First-principles data

- SnRh5Mg2P2 (space group P4/mbm): DFT-r2SCAN energy above hull 55 meV/atom, cohesive energy 4.78 eV/atom, states at Fermi level 0.35 per eV per atom, unenhanced Sommerfeld coefficient 8.2 mJ/(mol K²), density 8.18 g/cm³, formation energy with spin-orbit coupling -0.713 eV/atom